DFT results

KLi2Ba3Cu2Po2Te6 (Cmm2), wavelength: 633, thickness: 10; r2SCAN; reflectance difference between polarizations at 633 nm: 11 points; CIELAB a* − b*: 27
K2Cu3Se3 (P4/nmm); r²SCAN+rVV10; reflectance difference between polarizations at 633 nm: 2 points